Within RPBE, the SnAu2Dy2(101) surface (P4_2/mnm, tetragonal) is found to have an adsorption energy of N by RPBE of -0.51 eV.

Within RPBE, the Zn2EuBa2(010) surface (Cmcm, orthorhombic) is found to have an adsorption energy of N by RPBE of -0.60 eV.